Calculated properties

the ZrTe(10-10)/FeCo(110) interface was studied in r2SCAN+rVV10, where its work of separation equals 1.76 J/m^2, its smallest cross-interface atomic separation equals 2.51 Å and its contact potential difference Φ(ZrTe) − Φ(FeCo) equals -0.320 eV.